First-principles data

EuSi(PO4)2 (space group C2/m) | DFT (r2SCAN) | E_form: -2.78 eV atom⁻¹
CoPtO3 (space group R-3) | r2SCAN+U | E_form: -0.95 eV atom⁻¹
C10H12N2O8Te2 (space group P-1) | DFT (LDA) (remark: doubtful: it includes the strain energy of another functional's geometry) | E_form: -0.38 eV atom⁻¹
ScAuGe (space group Pnma) | r2SCAN+D4 | E_form: -0.77 eV atom⁻¹
Ti4CuZn (space group P4/mmm) | LAK | E_form: -0.13 eV atom⁻¹
CrFe3 (space group Pm-3m) | RPA@PBEsol (remark: doubtful: it includes the strain energy of another functional's geometry) | E_form: 0.13 eV atom⁻¹
Sr2NiPt2 (space group Immm) | DFT (r2SCAN) | E_form: -0.66 eV atom⁻¹
TbInS3 (space group Cmcm), no spin | r2SCAN+rVV10 | E_form: -1.61 eV atom⁻¹
ZrMo6P4 (space group P-6m2) | SevenNet-0 (machine-learned potential) | E_form: -0.79 eV atom⁻¹
Hg5In2Se8 (space group I-4m2) | r2SCAN+rVV10 | E_form: -0.39 eV atom⁻¹
Rh2Pd2Pt3 (space group C2/m) | DFT (r2SCAN) | E_form: -0.01 eV atom⁻¹
BaSrH3Br (space group C2/m) | WC | E_form: -1.05 eV atom⁻¹
Ti3MoAl2 (space group Cmmm) | DFT (r2SCAN) | E_form: -0.41 eV atom⁻¹
Sr3RhCmO6 (space group R-3c) | DFT (r2SCAN) | E_form: -2.72 eV atom⁻¹
Ag2Au3Zn8 (space group C2/m) | DFT (r2SCAN) | E_form: -0.08 eV atom⁻¹
ScMgMo (space group P4/nmm) | DFT (r2SCAN) | E_form: -0.03 eV atom⁻¹
BaAgAl (space group C2/m) | DFT (r2SCAN) | E_form: -0.25 eV atom⁻¹
Y6NiTe2 (space group P-62m) | r2SCAN+rVV10 | E_form: -0.80 eV atom⁻¹
InGaF4 (space group C2/c) | r2SCAN+rVV10 | E_form: -2.53 eV atom⁻¹
Pd5Cu2Sb (space group I4/mmm) | DFT (r2SCAN) | E_form: -0.27 eV atom⁻¹
PtSiS3 (space group C2/m) | DFT (PBEsol) (remark: doubtful: it includes the strain energy of another functional's geometry) | E_form: -0.56 eV atom⁻¹
La3YBi4 (space group Cmmm) | DFT (r2SCAN) | E_form: -1.26 eV atom⁻¹
La2Ni4PdGa3 (space group P-4m2) | DFT (r2SCAN) | E_form: -0.52 eV atom⁻¹
C17H15PO4 (space group P1) | rVV10 (remark: doubtful: the cell isn't fully relaxed) | E_form: -0.30 eV atom⁻¹
MgIn2Se2S2 (space group C2) | DFT (LDA) | E_form: -0.86 eV atom⁻¹
Co2Sn3Pb (space group Fmm2) | DFT (PBEsol) | E_form: -0.02 eV atom⁻¹
VZrPtS6 (space group P3m1) | DFT (PBEsol) (remark: doubtful: it includes the strain energy of another functional's geometry) | E_form: -0.92 eV atom⁻¹
Nb2PtAu (space group Cmmm) | DFT (PBEsol) | E_form: -0.41 eV atom⁻¹
Ti6CuZn (space group P4/mmm) | DFT (r2SCAN) | E_form: -0.04 eV atom⁻¹
ReIr (space group P-6m2) | DFT (r2SCAN) | E_form: -0.21 eV atom⁻¹
TiWO5 (space group Amm2) | SCAN (remark: doubtful: it includes the strain energy of another functional's geometry) | E_form: -2.63 eV atom⁻¹
CsPu3F10 (space group Cm) | DFT (r2SCAN) | E_form: -3.98 eV atom⁻¹